Simulation summary

compound; space group; method; net magnetization [μ_B/atom]
GaNa2BO4; No. 82; r²SCAN; 0.0
LuRbF4; No. 127; r²SCAN; 0.0
Al2SrH2; No. 164; r²SCAN; 0.0
SrLiPo3; No. 20; r2SCAN+rVV10; 0.0
NbLuO4; No. 13; r²SCAN; 0.0
Na2S3; No. 36; r2SCAN+rVV10; 0.0
Ba3SrO4; P63/mmc; r²SCAN; 0.0
Tl2NaKTe4; No. 97; r²SCAN; 0.0